Simulation summary

When LiNiSnO₄ in No. 74 is calculated with PBE+U, the conventional cell volume is 320.0 Å³ and the number of formula units Z is 4.
When Pb₂ZrTiO₆ in No. 99 is calculated with DFT-PBEsol, the cell volume (10 atoms) is 133.9 Å³.
When Ta2VIr3Rh3Co3 in P-1 is calculated with SevenNet-l3i5 (machine-learned potential), the volume of the conventional unit cell is 166.7 Å³, the number of atoms in the cell is 12 and the volume per atom is 13.90 Å³.
When CeHCl₅ in No. 15 is calculated with r2SCAN+rVV10, the volume of the unit cell is 734.4 Å³, the number of atoms in the cell is 28 and the volume per atom is 26.23 Å³.
When Rb₄SSe in No. 166 is calculated with hybrid DFT (HSE06), the conventional cell volume (hexagonal axes) is 746.4 Å³ and the number of formula units Z is 3.
When Mg2AuZn3 in R-3m is calculated with r2SCAN+SOC, the conventional cell volume (hexagonal axes, 18 atoms) is 296.4 Å³.
We ran DFT (r2SCAN) on MoSi₂P₄ in No. 160 and found that its unit cell volume (hexagonal axes, Z = 3) is 401.5 Å³.
When C in Fd-3m is calculated with DFT (LDA), the unit cell volume is 44.07 Å³, the number of atoms in the cell is 8 and the volume per atom is 5.509 Å³.
We ran r2SCAN+rVV10 on CON₆ in No. 62 and found that its unit-cell volume is 409.6 Å³ and its number of atoms in the cell is 32.
When InAlAsSb in No. 156 is calculated with DFT-PBEsol, the unit cell volume is 114.0 Å³ and the number of atoms in the cell is 4.
We ran HSEsol on Ba₄Nb₂O₉ in No. 150 and found that its cell volume (45 atoms) is 751.1 Å³.
When ordered Sr₀.₂₅Ca₀.₇₅Se in No. 74 is calculated with PET-OMat-S (machine-learned potential), the cell volume (32 atoms) is 889.0 Å³.
We ran DFT-PBEsol on Zr₃RhCu₂ in No. 65 and found that its unit cell volume (12 atoms) is 203.3 Å³.
When Cs₂AuCoF₆ in No. 225 is calculated with PET-OMat-S (machine-learned potential), the volume of the unit cell (Z = 4) is 694.6 Å³.
When Cu2O(SO4) in Fddd is calculated with DFT (r2SCAN), the unit cell volume is 712.3 Å³ and the number of formula units Z is 8.
We ran r2SCAN+rVV10 on Ba₂Pt₃AuSb₄ in No. 115 and found that its cell volume (10 atoms) is 244.2 Å³.
We ran LAK on cubic LaH₂ and found that its unit cell volume (Z = 4) is 188.8 Å³ and its volume per atom is 15.73 Å³.
We ran DFT-PBE on AlH₂F in No. 123 and found that its cell volume (Z = 1) is 42.53 Å³.
When Cu3VO6 in P-1 is calculated with hybrid DFT (HSE06), the unit cell volume (20 atoms) is 228.6 Å³.
We ran r2SCAN+rVV10 on TaSbO₄ in No. 15 and found that its cell volume V (Z = 4) is 310.8 Å³ and its volume per atom is 12.95 Å³.
We ran PET-OMat-S (machine-learned potential) on CdZnBi₄ in No. 22 and found that its volume of the conventional unit cell is 813.8 Å³ and its number of formula units Z is 4.
We ran DFT (r2SCAN) on Sc3Zn3C in Fd-3m and found that its unit cell volume is 1783 Å³ and its number of atoms in the cell is 112.
We ran DFT (r2SCAN) on Ag3PS3 in C2/c and found that its unit-cell volume (Z = 8) is 1187 Å³.
We ran PET-OMat-S (machine-learned potential) on Rb₂K₂Sr₃CaSb₄ in No. 42 and found that its unit cell volume is 2141 Å³ and its number of formula units Z is 4.